Simulation summary

- trigonal GeBiTe₃ (P3̄1m, No. 162): DFT-r2SCAN (remark: doubtful: it includes the strain energy of another functional's geometry) energy of formation -0.20 eV/atom
- tetragonal CaLaRh₄Ge₄ (P4/mmm, No. 123): DFT-HSE06 energy of formation -1.03 eV/atom
- rhombohedral ordered KMg₀.₅Zn₁.₅F₆ (R3̄m, No. 166): DFT-r2SCAN energy of formation -2.62 eV/atom
- hexagonal CaIr₂Al₉ (P6/mmm, No. 191): DFT-r2SCAN energy of formation -0.56 eV/atom
- C4H6N6S3 (C2/c): SevenNet-0+D3(BJ) (machine-learned potential) energy of formation -0.05 eV/atom
- tetragonal NbSiSe (P4/nmm, No. 129): mBEEF (remark: doubtful: it includes the strain energy of another functional's geometry) energy of formation -0.61 eV/atom
- cubic Pt₃Sb (Pm3̄m, No. 221): DFT-r2SCAN energy of formation -0.09 eV/atom
- B1 GdN: r2SCANh energy of formation -1.76 eV/atom; vs lab value: formation enthalpy = -331 kJ/mol (rock salt)
- tetragonal Y₃ZrZn₄ (P4/mmm, No. 123): DFT-r2SCAN energy of formation -0.35 eV/atom
- hexagonal Ti₃Fe₂Ga₃ (P6̄2m, No. 189): DFT-HSE06 energy of formation -0.13 eV/atom
- hexagonal Ti₂PtAgAl₂ (P6̄m2, No. 187): DFT-r2SCAN energy of formation -0.58 eV/atom
- ThHf2Fe9 (R-3m): DFT-r2SCAN energy of formation -0.13 eV/atom
- monoclinic La₄Ru₂Pt (Cc, No. 9): DFT-r2SCAN energy of formation -0.53 eV/atom
- Ti2CAs (R3m): DFT-r2SCAN energy of formation -0.99 eV/atom
- cubic Ra₂MnNpO₆ (Fm3̄m, No. 225): r2SCAN+U energy of formation -3.08 eV/atom
- monoclinic Ta₂CoZn (C2/m, No. 12), without spin polarization: DFT-r2SCAN energy of formation -0.07 eV/atom